DFT results

wurtzite cadmium selenide by PBEsol => unit-cell volume 112.9 Å³, number of atoms in the cell 4, volume per atom 28.23 Å³